Calculated properties

Compound  Space group  Functional  Magnitude of e²qQ/h at the Al site [MHz]  Highest-frequency Al NQR line [MHz]
Hf6CuAl2  P-62m  r2SCAN meta-GGA  11.5  3.46